First-principles data

tetragonal Sc-Ga-Al compound ScGa2Al (space group #123) by r2SCAN -> atomic volume 16.8 A^3/atom
rhombohedral calcium lead bismuth oxide (CaPbBi2O6) (space group #146) by r2SCAN -> heat of formation -1.59 eV per atom
orthorhombic Mn-Al-Ga compound Mn2Al3Ga3 (space group #35) by PET-OMat-S (machine-learned potential) -> θ_D from elastic constants 419.6 K
monoclinic Ag-In compound Ag2In (space group #15) by r2SCAN -> V_zz(Ag) 1.18 ×10²¹ V/m², Ag quadrupolar asymmetry parameter η_Q 0.64, V_zz(In) 2.71 ×10²¹ V/m², In quadrupolar asymmetry parameter η_Q 0.35, In quadrupolar coupling magnitude 50.6 MHz, highest NQR transition frequency for In 8.35 MHz
cristobalite-like GeSe2 (space group I-42d), V on Ge's site by r2SCAN+rVV10 with HSE06 band edges -> N_unpaired (q = +1) 0.00, N_unpaired (q = 0) 1, N_unpaired (q = -1) 2, N_unpaired (q = -2) 1
SrPdGa2 (space group R-3m) by r2SCAN -> occupation n_4d per Pd atom 9.3, occupied Pd 4d band center relative to the Fermi level -3.37 eV, occupation n_4s per Ga atom 1.2, occupied Ga 4s band center relative to the Fermi level -6.29 eV, occupation n_4p per Ga atom 2.4, occupied Ga 4p band center relative to the Fermi level -2.55 eV
orthorhombic Mg2GeS4 (space group #62), S interstitial by r2SCAN with HSE06 band edges -> emission bandwidth at room temperature for electron capture by a center of charge +1 0.44 eV
rhombohedral Be2Mg2Se3Te (space group #160), +2% uniaxial deformation along [1-100] by LDA -> E(ε) − E(0) 1.806 meV/atom, uniaxial normal stress (compression negative) 1.306 GPa
Fm-3m Au(110) on R-3m KHoS2(10-14) by r2SCAN+rVV10 (remark: this method failed a lab check: work of separation) -> work of separation 1.10 J m⁻²
InTeS (space group Cmcm) by PET-OMAD-S (machine-learned potential) -> atomic volume 25.8 A^3/atom
orthorhombic potassium barium cerium bromide (K2BaCeBr8) (space group #47) by r2SCAN+rVV10 -> Ce–Br nearest-neighbor distance 2.89 Å, K–Br nearest-neighbor distance 3.23 Å, Ba–Br nearest-neighbor distance 3.24 Å
γ-silver(I) iodide by r2SCAN -> total magnetic moment per atom 0.00 μ_B/atom
CePd2P2 (space group I4/mmm) by r2SCAN -> occupation n_5d per Ce atom 2.2, occupied Ce 5d band center relative to the Fermi level -3.44 eV, occupation n_4f per Ce atom 1.2, occupied Ce 4f band center relative to the Fermi level -0.55 eV, occupation n_4d per Pd atom 9.2, occupied Pd 4d band center relative to the Fermi level -3.71 eV
InP (indium(III) phosphide), substitutional Mg on the In site by r2SCAN+rVV10 with HSE06 band edges -> acceptor ionization energy (1-/0) 0.04 eV, (1-/0) CTL below the CBM 1.37 eV [lab value: InP (F-43m): defect level above the valence band 41 meV (for Mg, shallow acceptor, cation site), defect level above the valence band 41 meV (for Mg, acceptor)]
cubic cesium strontium calcium iodide (Cs2SrCaI6) (space group #225) by HSE06 -> calculated energy band gap 4.73 eV
rhombohedral calcium lanthanum tantalum oxide (Ca2LaTaO6) (space group #148) by PBEsol -> static k value 29.0 [lab value: Ca2LaTaO6 (P21/c): static permittivity 23 (ceramic, at microwave frequency)]
rhombohedral calcium cadmium cobalt oxide (Ca3Cd3CoO8) (space group #166) by r2SCAN+U -> E above hull 55 meV/atom, density 5.33 g/cm³
TiRu2O7 (space group P21212) by r2SCAN+rVV10 -> heat of formation -1.76 eV per atom
orthorhombic thallium beryllium chromium sulfide (TlBeCrS3) (space group #63) by r2SCAN shifted to the HSE06 gap -> calculated absorption onset energy minus bandgap 0.46 eV, threshold energy for direct absorption of 10 per micrometer 2.45 eV, direct absorption coefficient at 589 nm 0.61 per μm, ideal PCE at 0.5 μm absorber thickness (direct transitions only) 16.7 %
monoclinic nickel platinum boride (Ni8PtB2) (space group #12) by r2SCAN -> plasma frequency ω_p 3.04 eV, v_F,rms 2.17 ×10⁵ m/s, electrical resistivity times electron MFP 13.3 ×10⁻¹⁶ Ω m², smallest intraband plasma frequency 2.78 eV, ħω_p (max) 3.47 eV, ρλ product along the best axis 10.8 ×10⁻¹⁶ Ω m²
La3Fe4Al2 (space group C2/m) by r2SCAN -> density 5.88 g/cm³
CsMgHfF7 (space group Cmcm) by r2SCAN+rVV10 -> density 5.25 g/cm³, cohesive energy E_c 5.43 eV per atom
monoclinic Sn2TeSe6 (space group #12), substitutional Sb on the Sn site by r2SCAN+rVV10 with HSE06 band edges -> ZPL energy for hole capture by the -1 charge state 0.30 eV, d_FC (hole capture, initial charge state -1) 0.20 eV, mean phonon energy of the q → q + 1 hole-capture transition with q = -1 17 meV, Huang–Rhys factor (lower bound) for hole capture in the -1 charge state 11.5, classical barrier height E_b for nonradiative h⁺ capture at q = -1 0.01 eV
tetragonal calcium iridium aluminum germanide (Ca2Ir4AlGe3) (space group #115) by r2SCAN -> CIELAB lightness 77, color coordinate a* 5, colour coordinate b* 0.00, C* 5
Cu2C2N2TeSe (space group P3m1) by HSE06 -> calculated E_g (direct) 2.279 eV
tetragonal Ti-Ni-Al compound TiNi9Al2 (space group #123) by r2SCAN + spin-orbit coupling -> spin contribution to the magnetization 0.14 T
trigonal SiO2(10-10) on a Si2N2O(110) substrate by r2SCAN+rVV10 -> shortest interfacial contact distance 1.62 Å
Ca6Bi3As (space group P21/c) by r2SCAN shifted to the HSE06 gap + spin-orbit coupling -> calculated absorption onset energy minus bandgap 0.27 eV, threshold energy for direct absorption of 10 per micrometer 1.54 eV, direct absorption coefficient at 589 nm 29 per μm, ideal PCE at 0.5 μm absorber thickness (direct transitions only) 21.8 %
monoclinic rubidium indium chromium bromide (RbIn2CrBr6) (space group #14) by r2SCAN+U+rVV10 -> mean Bader atomic volume of rubidium 28.9 Å3, mean Bader atomic volume of indium 31.1 Å3, mean Bader atomic volume of chromium 10.3 Å3, mean Bader atomic volume of bromine 36.0 Å3
monoclinic Ca-In-Bi compound CaIn3Bi2 (space group #15) by r2SCAN+rVV10 -> occupied Bi 6p band center relative to the Fermi level -2.61 eV
orthorhombic Cu3NbSe2S2 (space group #35), T = 600 K by r2SCAN -> cubic force at classical thermal amplitudes (% of harmonic) 27, four-phonon share of heat-carrying phonon scattering in per cent 20, wave-like tunneling share of κ_L in percent 4
tetragonal gallium tin antimonide (GaSn2Sb) (space group #122) by PBEsol -> θ_D from elastic constants 212.0 K